First-principles data

Na2LiSb (P63/mmc) by HSE06 → volume 26 Å³ per atom
CuPtNiMn (F-43m) by r²SCAN → sizes of spin moments (with spin-orbit coupling, Mn) 3.78 μB, sizes of spin moments (with spin-orbit coupling, Ni) 0.74 μB, sizes of spin moments (with spin-orbit coupling, Pt) 0.24 μB, net spin moment (with spin-orbit coupling) 4.65 μB per formula unit
Ag4O2N2S (Pna21) by r²SCAN → field gradient Vzz (S) 2.64 ×10²¹ V/m², field gradient's asymmetry (S) 0.76, quadrupole coupling size (S) 4.44 MHz, highest NQR line (S) 2.42 MHz
CsRb2KI4 (P2/m) by r2SCAN+SOC → r2SCAN gap with the coupling 4.19 eV